[r2SCAN meta-GGA] Mg2Rh12B7 (P-6, #174): resistivity times mean free path along worst axis = 28.5 ×10⁻¹⁶ Ω m²
[r2SCAN meta-GGA] CaMgPt (P-62m): resistivity times mean free path along worst axis = 22.0 ×10⁻¹⁶ Ω m²
[r2SCAN+rVV10] Ca2CoIr (R3m, #160): resistivity times mean free path along worst axis = 147 ×10⁻¹⁶ Ω m²
[r2SCAN meta-GGA] La2MnCuAs2O2 (P-4m2): resistivity times mean free path along worst axis = 270 ×10⁻¹⁶ Ω m², spin polarisation of current = 100 %
[r2SCAN meta-GGA] Ba2Pt6SnP (C2/m, #12): resistivity times mean free path along worst axis = 44.6 ×10⁻¹⁶ Ω m²
[r2SCAN meta-GGA] La4NiGa3 (Pmm2): resistivity times mean free path along worst axis = 28.4 ×10⁻¹⁶ Ω m²
[r2SCAN meta-GGA] YRuIn2 (Cmcm, #63): resistivity times mean free path along worst axis = 25.0 ×10⁻¹⁶ Ω m²
[r2SCAN+rVV10] Ba2Au3SnSb4 (P-4m2): resistivity times mean free path along worst axis = 177 ×10⁻¹⁶ Ω m²
[r2SCAN meta-GGA] Sr2CuAu3Ge4 (P-4m2, #115): resistivity times mean free path along worst axis = 22.7 ×10⁻¹⁶ Ω m²
[r2SCAN meta-GGA] Au4Al (I4/m, #87): resistivity times mean free path along worst axis = 11.8 ×10⁻¹⁶ Ω m²
[r2SCAN meta-GGA] Fe3GeC (C2/c, #15): resistivity times mean free path along worst axis = 80.3 ×10⁻¹⁶ Ω m²
[r2SCAN meta-GGA] PtAgAu (C2/m, #12): resistivity times mean free path along worst axis = 13.5 ×10⁻¹⁶ Ω m²
[r2SCAN meta-GGA] SrCa5Ag6 (P2/m, #10): resistivity times mean free path along worst axis = 11.4 ×10⁻¹⁶ Ω m²
[r2SCAN meta-GGA] Y4Au3In (P4/mmm, #123): resistivity times mean free path along worst axis = 18.7 ×10⁻¹⁶ Ω m²
[r2SCAN meta-GGA] TbCoC2 (Amm2): resistivity times mean free path along worst axis = 34.5 ×10⁻¹⁶ Ω m²
[r2SCAN meta-GGA] Ca3RhIn2 (C2/c): resistivity times mean free path along worst axis = 43.0 ×10⁻¹⁶ Ω m²
[r2SCAN meta-GGA] NbWIr2 (Pmmm, #47): resistivity times mean free path along worst axis = 7.46 ×10⁻¹⁶ Ω m²
[r2SCAN meta-GGA] Au5Ge2 (C2/c, #15): resistivity times mean free path along worst axis = 18.2 ×10⁻¹⁶ Ω m²
[r2SCAN meta-GGA] Ba2Pt6SiSb (C2/m, #12): resistivity times mean free path along worst axis = 40.7 ×10⁻¹⁶ Ω m²
[r2SCAN meta-GGA] Ho3Pt2Ga9 (Immm, #71): resistivity times mean free path along worst axis = 35.0 ×10⁻¹⁶ Ω m²
[r2SCAN meta-GGA] Ca3Ni7Al2 (R-3m, #166): resistivity times mean free path along worst axis = 20.7 ×10⁻¹⁶ Ω m²
[r2SCAN meta-GGA] LaMg8Ni4 (I4/mmm, #139): resistivity times mean free path along worst axis = 21.3 ×10⁻¹⁶ Ω m²
[r2SCAN meta-GGA] Ta5Mo4Zn (P4/mmm, #123): resistivity times mean free path along worst axis = 24.3 ×10⁻¹⁶ Ω m²
[r2SCAN meta-GGA] CaNiPt2 (R-3m, #166): resistivity times mean free path along worst axis = 28.8 ×10⁻¹⁶ Ω m², spin polarisation of current = -6 %
[r2SCAN meta-GGA] Ba3AuAl4 (Pmmn, #59): resistivity times mean free path along worst axis = 242 ×10⁻¹⁶ Ω m²
[r2SCAN meta-GGA] TaNi3Pt4 (I4/mmm, #139): resistivity times mean free path along worst axis = 26.2 ×10⁻¹⁶ Ω m²
[r2SCAN meta-GGA] Na3CeMn2Se6 (C2/m, #12): resistivity times mean free path along worst axis = 277 ×10⁻¹⁶ Ω m², spin polarisation of current = 100 %
[r2SCAN meta-GGA] Ca3In2Si4 (C2/m, #12): resistivity times mean free path along worst axis = 147 ×10⁻¹⁶ Ω m²
[r2SCAN meta-GGA] SrCaPd2 (Amm2, #38): resistivity times mean free path along worst axis = 63.4 ×10⁻¹⁶ Ω m²
[r2SCAN meta-GGA] Y3RhGa3Ge2 (P-62m, #189): resistivity times mean free path along worst axis = 38.5 ×10⁻¹⁶ Ω m²
[r2SCAN meta-GGA] Pt6Bi2As (C2/m, #12): resistivity times mean free path along worst axis = 22.3 ×10⁻¹⁶ Ω m²
[r2SCAN meta-GGA] La2Rh4GaSb3 (P-4m2, #115): resistivity times mean free path along worst axis = 46.1 ×10⁻¹⁶ Ω m², spin polarisation of current = 6 %